First-principles data

We ran vdW-DF3-opt2 on rocksalt LaP and found that its cell volume V is 217.4 Å³ and its number of atoms in the cell is 8.

When Cs2MnZrTa2O6F6 [C2/m, no. 12] is calculated with r2SCAN+U+rVV10, the unit cell volume is 602.3 Å³, the number of formula units Z is 2 and the volume per atom is 16.73 Å³.

When Sn2SiGe5 [Ima2, no. 46] is calculated with GFN1-xTB (tight binding), the unit cell volume is 825.7 Å³ and the number of formula units Z is 4.

When Sr2NpHfS6 [P21/c, no. 14] is calculated with r2SCAN meta-GGA, the unit cell volume (Z = 2) is 497.0 Å³.